Simulation summary

| Formula | Symmetry | System | Method | Remark | D(E) averaged from about 0.2 eV below to about 0.2 eV above EF [states/eV per atom] |
|---|---|---|---|---|---|
| Ba2AgO4 | I4/mmm | (001) surface, 6.4 Å film | r²SCAN+rVV10 | doubtful: the average over energy may be far from the value at the Fermi level itself, and can even change the other way | 0.330 |